First-principles data

At the r2SCAN+rVV10 level, Mn2TaTe3 (P21/m) shows a net moment of 0.00 μB/formula unit. At the DFT-r2SCAN level, Cs3Hg4F12 (P4/mmm) shows a net moment of 0.00 μB/formula unit. According to r2SCAN+rVV10, LaCoB (P4/nmm) has a net moment of 0.40 μB/formula unit. At the DFT-r2SCAN level, OsSi₂P₄ (Pmn2₁) shows a net moment of 0.00 μB/formula unit. According to DFT-r2SCAN, Mn₂ZnC (R3̄m) has a net moment of 4.94 μB/formula unit. At the r2SCAN+rVV10 level, MgZnGa₂Al₂Te₂Se₆ (Cmm2) shows a net moment of 0.00 μB/formula unit. According to r2SCAN+rVV10, Mo₂MnIr₉ (P6₃/mmc) has a net moment of 3.51 μB/formula unit. At the DFT-r2SCAN level, Sc₃Mg₂In (P3̄m1) shows a net moment of 0.00 μB/formula unit. According to DFT-PBEsol, Fe₃VO₆ (P1̄) has a net moment of 4.11 μB/formula unit. According to DFT-r2SCAN, Sr2CoSi2O7 (P-421m) has a net moment of 0.00 μB/formula unit. At the DFT-HSE06 level, CuCrS₂ (P6₃mc) shows a net moment of 0.00 μB/formula unit. According to vdW-DF-cx+U, VO₂ (Fm3̄m) (remark: another spin order may be lower) has a net moment of 1.00 μB/formula unit. According to DFT-PBEsol, RhCu (P6̄m2) (remark: doubtful) has a net moment of 0.44 μB/formula unit. At the r2SCAN+rVV10 level, Y₅Pb₃ (P6₃/mcm) (remark: the magnetic order is undecided) shows a net moment of 0.33 μB/formula unit. According to DFT-r2SCAN, Mn2Co3Ga (P-3m1) has a net moment of 0.00 μB/formula unit. At the DFT-r2SCAN level, BiInHf₂O₈ (P2) shows a net moment of 0.00 μB/formula unit. At the r2SCAN+rVV10 level, Sc₂TeS₂ (Immm) shows a net moment of 0.00 μB/formula unit. At the DFT-PBE level, rock-salt PrP (remark: 4f moments left out) shows a net moment of 0.00 μB/formula unit. At the DFT-HSE06 level, TlCu₂AsS₄ (Ama2) shows a net moment of 0.00 μB/formula unit. At the DFT-r2SCAN level, Li₄Ni₃NbO₈ (R3̄m) (remark: the magnetic order is undecided) shows a net moment of 5.00 μB/formula unit. According to DFT-r2SCAN, Sc3ZrN4 (Cmmm) has a net moment of 0.00 μB/formula unit. At the r2SCAN+rVV10 level, Hg3S2F2 (I213) shows a net moment of 0.00 μB/formula unit. At the DFT-r2SCAN level, BaNi₃Se₄ (Cm) shows a net moment of 0.00 μB/formula unit. At the DFT-r2SCAN level, Mn3AuN (Pm-3m) (remark: the magnetic order is undecided) shows a net moment of 10.98 μB/formula unit.